Computed values

| Compound | Space group | Theory | Result |
|---|---|---|---|
| barium titanium oxide Ba2TiO4 | P21/c | r2SCAN | unit cell volume 497.8 Å³; number of atoms in the cell 28; volume per atom 17.78 Å³ |
| Ni-Pt-Ga compound Ni2PtGa | P4/mmm | r2SCAN | unit cell volume (Z = 1) 49.96 Å³; volume per atom 12.49 Å³ |
| AuSnAs | C2 | SevenNet-l3i5 (machine-learned potential) | unit-cell volume 320.2 Å³; number of formula units Z 4 |
| YSi2NbO8 | I-4m2 | TM | unit cell volume 266.9 Å³; number of atoms in the cell 24 |
| half-Heusler ScNiSb | F-43m | AM05 | unit-cell volume 218.1 Å³; number of formula units Z 4 |
| copper gold sulfide CuAuS | Cmcm | r²SCAN+rVV10 | conventional cell volume (Z = 4) 217.6 Å³ |
| ordered GeS0.5Te0.5 | P4/mmm | r2SCAN | volume of the conventional unit cell 93.58 Å³; number of atoms in the cell 4; volume per atom 23.39 Å³ |
| thallium cadmium bromide Tl2CdBr8 | C2/m | r²SCAN+rVV10 | cell volume V (Z = 2) 731.9 Å³ |
| manganese titanium oxide Mn3TiO8 | R-3m | r²SCAN+U+rVV10 | unit-cell volume (hexagonal axes, Z = 3) 384.5 Å³ |
| beryllium mercury magnesium telluride BeHg2Mg2Te5 | R3m | PBE | volume of the conventional unit cell (hexagonal axes) 993.8 Å³; number of atoms in the cell 30 |
| K-Pt-In compound KPtIn3 | Pnma | r²SCAN+rVV10 | unit cell volume 502.0 Å³; number of formula units Z 4 |
| fcc Ag | - | PBE | volume of the conventional unit cell (4 atoms) 70.77 Å³ |
| BaMgAsCl | P4/nmm | HSE06 | unit-cell volume 221.4 Å³; number of formula units Z 2 |
| Sc4PAsBi2 | P2/m | MACE-MPA-0 (machine-learned potential) | volume of the conventional unit cell (8 atoms) 184.6 Å³ |
| V-Ag-Au compound VAgAu6 | P4/mmm | r2SCAN | conventional cell volume (Z = 1) 138.1 Å³; volume per atom 17.26 Å³ |
| Pb3Se2Te | P-3m1 | LDA | conventional cell volume (Z = 1) 174.6 Å³ |